tetragonal La4AgIn3 (P4/mmm, No. 123) | r2SCAN | average imaginary part of the interband relative permittivity (800–2500 nm) 37
KMnCl3 (P4/mbm) | PET-OMat-S (machine-learned potential) (remark: not the ground state) | stiffness matrix element C44 15.69 GPa | νH 0.304 | longitudinal sound velocity vl (polycrystalline) 4.436 km s⁻¹ | transverse elastic wave velocity in the polycrystal 2.352 km s⁻¹ | ΘD (elastic) 266.1 K